Simulation summary

Crystal  Symmetry  Functional  Result
SnTiCa₂O₆  I4/m, #87  PET-OMat-S+D3(BJ) (machine-learned potential)  unit cell volume (Z = 2) 239.9 Å³; volume per atom 12.00 Å³
CrVGe₂  P2₁/c, #14  r2SCAN meta-GGA  cell volume V (Z = 4) 245.8 Å³
orthorhombic LaScO3  Pnma  GGA-PBE  unit cell volume (Z = 4) 272.1 Å³
GaCa₂AgTe₄  I4̄2m, #121  GGA-PBEsol  cell volume V 576.9 Å³; number of formula units Z 2
CdTl₂GeTe₄  I4̄2m, #121  r2SCAN meta-GGA  conventional cell volume (Z = 2) 526.6 Å³
Nb₄CN  Cmmm, #65  HSE06 hybrid DFT  cell volume 164.6 Å³; number of formula units Z 2; volume per atom 13.72 Å³
VBi₂O₅  Ama2, #40  r2SCAN+rVV10  conventional cell volume (Z = 12) 1313 Å³; volume per atom 13.68 Å³
SnB2TiO6  R-3  GGA-PBEsol  cell volume V (hexagonal axes, 30 atoms) 330.8 Å³; volume per atom 11.03 Å³